First-principles data

| formula | space group | case | method | result |
|---|---|---|---|---|
| HfSbSe4 | C2/m | 2D slab, 2-layer slab | rVV10 | workfunction 5.89 eV |
| SrCaBiBr | R3m | - | PET-MAD-S 1.6+D3(BJ) (machine-learned potential) | frequency of the lowest Γ-point optical mode (negative values denote imaginary frequencies) 57.79 cm^-1 |
| TiV2O4 | Fd-3m | - | r2SCAN meta-GGA | net magnetization 0.00 μ_B/atom |
| VIr | I41/amd | - | DFT (PBEsol) | phonon-limited in-plane resistivity ρ_ab at 300 K 27.67 micro-ohm cm; ρ_c (phonon-limited, 300 K) 24.74 micro-ohm cm; λ_ep 0.548; electron MFP at 300 K 3.427 nm |